DFT results

Task: estimate the r2SCAN with HSE06 band edges result for B on As's site in zinc-blende GaAs (F-43m) (in the growth that favours it most) (remark: further charges may be stable).
Answer: ΔHf (EF = E_VBM + Eg/2) 1.50 eV

Q: What does r2SCAN+rVV10 with HSE06 band edges give for the point defect Te(i) in Cd8Te7Se (F-43m, no. 216) (in the growth that favours it most)?
A: The ΔHf (EF = E_VBM + Eg/2) is 1.53 eV.

Task: estimate the r2SCAN+rVV10 with HSE06 band edges result for the point defect Y(Sc) in Rb2YScTe4 (P2/m, no. 10) (in the growth that favours it most).
Answer: ΔHf (EF = E_VBM + Eg/2) -0.02 eV

Q: What does r2SCAN with HSE06 band edges give for the point defect Si(Ga) in CdGaON (Pca2_1, no. 29) (in equilibrium with the phases into which the crystal would decompose)?
A: The ΔHf (EF = E_VBM + Eg/2) is -0.47 eV.